Calculated properties

| compound | space group | system | functional | result | measured |
|---|---|---|---|---|---|
| CsCl-type InRh | - | - | PBEsol+DMFT | coefficient of the T-linear term in the electronic heat capacity 4.450 mJ/(mol K²) | - |
| VZrHfSe6 | R3 | at the lattice parameters of HfZrTaSe6 | PBEsol+DMFT | coefficient of the T-linear term in the electronic heat capacity 54.765 mJ/(mol K²) | - |
| La5Fe2Ag | I4/mcm | - | r2SCAN | energy above the convex hull 123 meV atom⁻¹; E_coh 3.93 eV per atom; density of states at the Fermi level 1.01 per eV per atom; bare linear specific-heat coefficient γb 19.04 mJ/(mol K²); ρ_calc 6.60 g/cm³ | - |
| NiNbAs | P-62m | at the lattice parameters of MoNiAs | PBEsol+DMFT | coefficient of the T-linear term in the electronic heat capacity 4.299 mJ/(mol K²) | - |
| Sn6AsTe3Se2 | C2/m | - | r2SCAN+rVV10 | energy above the convex hull 35 meV atom⁻¹; E_coh 3.35 eV per atom; density of states at the Fermi level 0.32 per eV per atom; bare linear specific-heat coefficient γb 9.0 mJ/(mol K²); ρ_calc 6.48 g/cm³; SOC-corrected formation energy -0.272 eV per atom | - |
| LaNi3PdB | P6/mmm | - | r2SCAN | energy above the convex hull 1 meV atom⁻¹; E_coh 5.20 eV per atom; density of states at the Fermi level 0.42 per eV per atom; bare linear specific-heat coefficient γb 6.00 mJ/(mol K²); ρ_calc 8.69 g/cm³ | - |
| IrMo2Si3 | P4/mmm | - | PBEsol+DMFT | coefficient of the T-linear term in the electronic heat capacity 10.092 mJ/(mol K²) | - |
| La6SnSe3S2 | C2/m | - | r2SCAN+rVV10 | energy above the convex hull 37 meV atom⁻¹; E_coh 5.68 eV per atom; density of states at the Fermi level 0.44 per eV per atom; bare linear specific-heat coefficient γb 12.5 mJ/(mol K²); ρ_calc 6.09 g/cm³; SOC-corrected formation energy -2.091 eV per atom | - |
| GaRhSr | P4/nmm | - | PBEsol+DMFT | coefficient of the T-linear term in the electronic heat capacity 2.049 mJ/(mol K²) | - |
| Fe2RuCr | P4/mmm | uniaxial strain ∥ [110]: +0.8% | PBEsol+DMFT | coefficient of the T-linear term in the electronic heat capacity 20.376 mJ/(mol K²) | - |
| VTiTbN4 | Pna21 | - | PET-OMat, harmonic, on a structure that the potential relaxed and DFT didn't | upper-to-lower edge frequency ratio of the lowest phonon band gap (machine-learning potential, 1 if no gap) 1.1; MLIP zero-point energy E_ZPE 72.7 meV atom⁻¹; MLIP vibrational entropy S_vib at 298 K 130.9 J/(mol K) | - |
| alpha-sodium azide (NaN3) | - | - | r2SCAN | constant-volume heat capacity (Cv, 50 K) 17.2 J/(mol K); constant-volume heat capacity (Cv, 100 K) 42.4 J/(mol K); constant-volume heat capacity (Cv, 200 K) 62.0 J/(mol K); constant-volume heat capacity (Cv, 298 K) 70.8 J/(mol K); constant-volume heat capacity (Cv, 600 K) 84.0 J/(mol K); constant-volume heat capacity (Cv, 1000 K) 91.6 J/(mol K) | NaN3 (R-3m): heat capacity = 77 J/(mol K) (298 K) |